Calculated properties

According to LDA, NbWSe2Te2 (P3m1) has a unit-cell volume of 134.1 Å³ and a number of formula units Z of 1.